Simulation summary

SrIn5O8 [F-43m] by MACE-MPA-0 (machine-learned potential) => cell volume 859.6 Å³, number of atoms in the cell 56
Sc5Zr2Ta3Os10 [R3m] by r2SCAN => cell volume (hexagonal axes) 984.6 Å³, number of formula units Z 3
BeZnS2 [P-4m2] by optB88-vdW => cell volume (Z = 1) 68.50 Å³
TiTa2Mo [Immm] by HSE06 => cell volume 136.8 Å³, number of atoms in the cell 8
CdHg2ZnTe4 [P3m1] by LDA => cell volume 255.0 Å³, number of atoms in the cell 8
NbVN2 [P-6m2] by MACE-MPA-0 (machine-learned potential) => cell volume 39.46 Å³, number of formula units Z 1, volume per atom 9.865 Å³
Rh3Te2 [Cmcm] by r2SCAN => cell volume 360.6 Å³, number of formula units Z 4
Y4PtGa3 [Imm2] by SevenNet-l3i5 (machine-learned potential) => cell volume 381.3 Å³, number of atoms in the cell 16, volume per atom 23.83 Å³
Pt2CuAl [Pmmm] by mBEEF => cell volume 53.39 Å³, number of atoms in the cell 4, volume per atom 13.35 Å³
Cu7S5SeTe [R3m] by PBEsol => cell volume (hexagonal axes, Z = 3) 761.6 Å³, volume per atom 18.13 Å³
NbVCr4 [F-43m] by r2SCAN => cell volume 311.6 Å³, number of atoms in the cell 24
NiPtGeSi [Pm] by PET-OMat-S (machine-learned potential) => cell volume (Z = 2) 117.2 Å³, volume per atom 14.65 Å³
CsRb3Au4 [Pmm2] by r2SCAN => cell volume 296.8 Å³, number of formula units Z 1
CuNiPt2 [P-1] by PET-OMat-S (machine-learned potential) => cell volume 108.7 Å³, number of formula units Z 2
Rb2VO2(AsO4) [C2] by r2SCAN => cell volume (Z = 4) 729.2 Å³
V2CuS4 [Imm2] by HSE06 => cell volume (14 atoms) 250.6 Å³
AcVO3 [C2/c] by HSE06 => cell volume 249.8 Å³, number of atoms in the cell 20, volume per atom 12.49 Å³
Ga5P2As3 [I-4m2] by r2SCAN => cell volume 434.2 Å³, number of atoms in the cell 20
SrZn(CO3)2 [R-3] by r2SCAN => cell volume (hexagonal axes) 346.8 Å³, number of formula units Z 3
Mg2ZnI6 [C2/m] by rVV10 => cell volume (18 atoms) 614.5 Å³
BaY2Se4 [Pnma] by r2SCAN+rVV10 => cell volume (Z = 4) 803.9 Å³
RuCo [R-3m] by PBEsol (remark: not the ground state) => cell volume (hexagonal axes, 6 atoms) 71.44 Å³
Ga4NP3 [P-4m2] by PET-OMAD-S (machine-learned potential) => cell volume 140.6 Å³, number of atoms in the cell 8
Hf3Ni2Cu3 [P-62m] by r2SCAN => cell volume 122.7 Å³, number of formula units Z 1
CaTh2N3F [R-3m] by r2SCAN+rVV10 => cell volume (hexagonal axes) 680.0 Å³, number of atoms in the cell 42
La2Rh2Cu [Immm] by r2SCAN => cell volume (Z = 2) 212.2 Å³, volume per atom 21.22 Å³
CoNi3Fe4 [R3m] by EAM (force field) => cell volume (hexagonal axes) 270.5 Å³, number of formula units Z 3
CmHfTaO6 [P-1] by r2SCAN => cell volume 229.5 Å³, number of atoms in the cell 18
BaMnIn4O8 [Imm2] by PBE+U => cell volume 462.3 Å³, number of formula units Z 2, volume per atom 16.51 Å³
LiCaP7 [P213] by HSE06 => cell volume (Z = 4) 869.4 Å³, volume per atom 24.15 Å³
Sr2NBr [R-3m] by PET-MAD-S 1.6 (machine-learned potential) => cell volume (hexagonal axes, Z = 3) 295.5 Å³
SrCaHf2O6 [P4/mmm] by PBE => cell volume 141.1 Å³, number of formula units Z 1